Calculated properties

At the DFT-r2SCAN level, MoMnIrSi (#216) (remark: metallic, and in good metals electrons carry most of the heat) shows a B/G of 2.07, a longitudinal sound velocity of 5.84 km s⁻¹, a transverse elastic wave velocity v_t of 3.16 km s⁻¹, a Debye sound velocity v_D of 3.53 km s⁻¹, a T_D of 442 K and a κ_min of 1.2 W/m·K. At the DFT-r2SCAN level, Nd4Ge3S12 (#161) shows a B/G of 3.73, a longitudinal sound velocity of 4.11 km s⁻¹, a transverse elastic wave velocity v_t of 1.83 km s⁻¹, a Debye sound velocity v_D of 2.06 km s⁻¹, a T_D of 216 K and a κ_min of 0.54 W/m·K. At the DFT-r2SCAN level, La3Pd8Au (#160) (remark: metallic, and in good metals electrons carry most of the heat) shows a B/G of 3.36, a longitudinal sound velocity of 3.81 km s⁻¹, a transverse elastic wave velocity v_t of 1.76 km s⁻¹, a Debye sound velocity v_D of 1.98 km s⁻¹, a T_D of 220 K and a κ_min of 0.57 W/m·K. At the DFT-r2SCAN level, CaIr4B4 (#86) (remark: metallic, and in good metals electrons carry most of the heat) shows a B/G of 3.24, a longitudinal sound velocity of 5.19 km s⁻¹, a transverse elastic wave velocity v_t of 2.43 km s⁻¹, a Debye sound velocity v_D of 2.73 km s⁻¹, a T_D of 349 K and a κ_min of 1.0 W/m·K. According to DFT-r2SCAN, CaY2Ni4Al2 (C2/m) (remark: metallic, and in good metals electrons carry most of the heat) has a B/G of 2.61, a longitudinal sound velocity of 5.17 km s⁻¹, a transverse elastic wave velocity v_t of 2.60 km s⁻¹, a Debye sound velocity v_D of 2.92 km s⁻¹, a T_D of 330 K and a κ_min of 0.83 W/m·K. According to DFT-r2SCAN, AgVWO6 (#163) has a B/G of 2.90, a longitudinal sound velocity of 4.46 km s⁻¹, a transverse elastic wave velocity v_t of 2.17 km s⁻¹, a Debye sound velocity v_D of 2.44 km s⁻¹, a T_D of 316 K and a κ_min of 0.93 W/m·K. At the DFT-r2SCAN level, MgZn2F6 (#136) shows a B/G of 2.65, a longitudinal sound velocity of 6.22 km s⁻¹, a transverse elastic wave velocity v_t of 3.12 km s⁻¹, a Debye sound velocity v_D of 3.49 km s⁻¹, a T_D of 464 K and a κ_min of 1.4 W/m·K. At the r2SCAN+U level, Sr3Ni2O5 (#71) shows a B/G of 1.61, a longitudinal sound velocity of 6.30 km s⁻¹, a transverse elastic wave velocity v_t of 3.68 km s⁻¹, a Debye sound velocity v_D of 4.08 km s⁻¹, a T_D of 509 K and a κ_min of 1.3 W/m·K. According to DFT-r2SCAN, HfNb6Mo2 (#12) (remark: metallic, and in good metals electrons carry most of the heat) has a B/G of 4.60, a longitudinal sound velocity of 4.91 km s⁻¹, a transverse elastic wave velocity v_t of 2.01 km s⁻¹, a Debye sound velocity v_D of 2.28 km s⁻¹, a T_D of 260 K and a κ_min of 0.73 W/m·K. At the r2SCAN+rVV10 level, La4SnBiSe2 (P2/m) (remark: metallic, and in good metals electrons carry most of the heat) shows a B/G of 1.78, a longitudinal sound velocity of 3.94 km s⁻¹, a transverse elastic wave velocity v_t of 2.23 km s⁻¹, a Debye sound velocity v_D of 2.48 km s⁻¹, a T_D of 233 K and a κ_min of 0.46 W/m·K. At the DFT-r2SCAN level, Sc2SnS4 (#63) shows a B/G of 1.89, a longitudinal sound velocity of 5.36 km s⁻¹, a transverse elastic wave velocity v_t of 2.99 km s⁻¹, a Debye sound velocity v_D of 3.33 km s⁻¹, a T_D of 356 K and a κ_min of 0.82 W/m·K. According to r2SCAN+U+rVV10, Fe2(NH3)10OCl4·8NH3 (#2) has a B/G of 2.58, a longitudinal sound velocity of 4.09 km s⁻¹, a transverse elastic wave velocity v_t of 2.07 km s⁻¹, a Debye sound velocity v_D of 2.32 km s⁻¹, a T_D of 333 K and a κ_min of 1.1 W/m·K. According to r2SCAN+U, Ba2FeInO5 (#36) has a B/G of 2.41, a longitudinal sound velocity of 4.56 km s⁻¹, a transverse elastic wave velocity v_t of 2.36 km s⁻¹, a Debye sound velocity v_D of 2.64 km s⁻¹, a T_D of 312 K and a κ_min of 0.82 W/m·K. According to DFT-r2SCAN, Cr5GeB2 (#140) (remark: metallic, and in good metals electrons carry most of the heat) has a B/G of 1.11, a longitudinal sound velocity of 7.11 km s⁻¹, a transverse elastic wave velocity v_t of 4.55 km s⁻¹, a Debye sound velocity v_D of 5.00 km s⁻¹, a T_D of 670 K and a κ_min of 1.8 W/m·K. According to r2SCAN+rVV10, Y2FeC (Immm) (remark: metallic, and in good metals electrons carry most of the heat) has a B/G of 1.67, a longitudinal sound velocity of 5.09 km s⁻¹, a transverse elastic wave velocity v_t of 2.93 km s⁻¹, a Debye sound velocity v_D of 3.26 km s⁻¹, a T_D of 351 K and a κ_min of 0.80 W/m·K. According to DFT-r2SCAN, Zr5TaZn4 (#123) (remark: metallic, and in good metals electrons carry most of the heat) has a B/G of 3.56, a longitudinal sound velocity of 4.49 km s⁻¹, a transverse elastic wave velocity v_t of 2.03 km s⁻¹, a Debye sound velocity v_D of 2.29 km s⁻¹, a T_D of 256 K and a κ_min of 0.67 W/m·K. According to r2SCAN+rVV10, TeS2 (C2) has a B/G of 1.74, a longitudinal sound velocity of 2.90 km s⁻¹, a transverse elastic wave velocity v_t of 1.66 km s⁻¹, a Debye sound velocity v_D of 1.84 km s⁻¹, a T_D of 183 K and a κ_min of 0.38 W/m·K. According to r2SCAN+rVV10, C13H17N3O (Cc) has a B/G of 2.10, a longitudinal sound velocity of 3.84 km s⁻¹, a transverse elastic wave velocity v_t of 2.07 km s⁻¹, a Debye sound velocity v_D of 2.31 km s⁻¹, a T_D of 339 K and a κ_min of 1.1 W/m·K. At the r2SCAN+rVV10 level, ZnMnCr4Te8 (#216) shows a B/G of 2.29, a longitudinal sound velocity of 3.94 km s⁻¹, a transverse elastic wave velocity v_t of 2.07 km s⁻¹, a Debye sound velocity v_D of 2.31 km s⁻¹, a T_D of 231 K and a κ_min of 0.51 W/m·K. At the DFT-r2SCAN level, Ag2CuP2O7 (#15) shows a B/G of 4.35, a longitudinal sound velocity of 3.98 km s⁻¹, a transverse elastic wave velocity v_t of 1.67 km s⁻¹, a Debye sound velocity v_D of 1.89 km s⁻¹, a T_D of 237 K and a κ_min of 0.72 W/m·K. At the DFT-r2SCAN level, CaMgS2 (P4/mmm) shows a B/G of 1.43, a longitudinal sound velocity of 7.13 km s⁻¹, a transverse elastic wave velocity v_t of 4.29 km s⁻¹, a Debye sound velocity v_D of 4.74 km s⁻¹, a T_D of 515 K and a κ_min of 1.2 W/m·K. At the DFT-r2SCAN level, Lu4(Te4O10)(SO4)4 (#2) shows a B/G of 1.13, a longitudinal sound velocity of 3.56 km s⁻¹, a transverse elastic wave velocity v_t of 2.27 km s⁻¹, a Debye sound velocity v_D of 2.50 km s⁻¹, a T_D of 305 K and a κ_min of 0.76 W/m·K. At the r2SCAN+rVV10 level, Zn2Sn2Sb3As (C2) shows a B/G of 1.85, a longitudinal sound velocity of 4.01 km s⁻¹, a transverse elastic wave velocity v_t of 2.25 km s⁻¹, a Debye sound velocity v_D of 2.50 km s⁻¹, a T_D of 241 K and a κ_min of 0.50 W/m·K. At the DFT-r2SCAN level, Sr2PdSnO6 (P21/c) shows a B/G of 2.21, a longitudinal sound velocity of 6.29 km s⁻¹, a transverse elastic wave velocity v_t of 3.34 km s⁻¹, a Debye sound velocity v_D of 3.73 km s⁻¹, a T_D of 476 K and a κ_min of 1.3 W/m·K. At the DFT-r2SCAN level, CaPdPtGa5 (#44) (remark: metallic, and in good metals electrons carry most of the heat) shows a B/G of 2.53, a longitudinal sound velocity of 4.16 km s⁻¹, a transverse elastic wave velocity v_t of 2.12 km s⁻¹, a Debye sound velocity v_D of 2.37 km s⁻¹, a T_D of 269 K and a κ_min of 0.68 W/m·K. At the DFT-r2SCAN level, IrAsTe (#198) shows a B/G of 1.49, a longitudinal sound velocity of 5.12 km s⁻¹, a transverse elastic wave velocity v_t of 3.05 km s⁻¹, a Debye sound velocity v_D of 3.38 km s⁻¹, a T_D of 371 K and a κ_min of 0.85 W/m·K. According to DFT-r2SCAN, MgNi2In2 (#59) (remark: metallic, and in good metals electrons carry most of the heat) has a B/G of 2.21, a longitudinal sound velocity of 4.60 km s⁻¹, a transverse elastic wave velocity v_t of 2.45 km s⁻¹, a Debye sound velocity v_D of 2.73 km s⁻¹, a T_D of 315 K and a κ_min of 0.79 W/m·K. At the DFT-r2SCAN level, Ti2NbZn (#139) (remark: metallic, and in good metals electrons carry most of the heat) shows a B/G of 2.42, a longitudinal sound velocity of 5.50 km s⁻¹, a transverse elastic wave velocity v_t of 2.83 km s⁻¹, a Debye sound velocity v_D of 3.17 km s⁻¹, a T_D of 372 K and a κ_min of 0.96 W/m·K. At the DFT-r2SCAN level, BaCa2Ga2Ge2 (Immm) (remark: metallic, and in good metals electrons carry most of the heat) shows a B/G of 1.30, a longitudinal sound velocity of 4.68 km s⁻¹, a transverse elastic wave velocity v_t of 2.89 km s⁻¹, a Debye sound velocity v_D of 3.19 km s⁻¹, a T_D of 319 K and a κ_min of 0.66 W/m·K. According to DFT-r2SCAN, Sr2Rh3Ge (#166) (remark: metallic, and in good metals electrons carry most of the heat) has a B/G of 2.43, a longitudinal sound velocity of 4.55 km s⁻¹, a transverse elastic wave velocity v_t of 2.35 km s⁻¹, a Debye sound velocity v_D of 2.63 km s⁻¹, a T_D of 293 K and a κ_min of 0.72 W/m·K. According to DFT-r2SCAN, FeNi12Ga3 (#123) (remark: metallic, and in good metals electrons carry most of the heat) has a B/G of 2.10, a longitudinal sound velocity of 6.06 km s⁻¹, a transverse elastic wave velocity v_t of 3.27 km s⁻¹, a Debye sound velocity v_D of 3.65 km s⁻¹, a T_D of 488 K and a κ_min of 1.4 W/m·K. At the DFT-r2SCAN level, SrGa4O7 (#31) shows a B/G of 1.49, a longitudinal sound velocity of 3.87 km s⁻¹, a transverse elastic wave velocity v_t of 2.30 km s⁻¹, a Debye sound velocity v_D of 2.55 km s⁻¹, a T_D of 313 K and a κ_min of 0.81 W/m·K.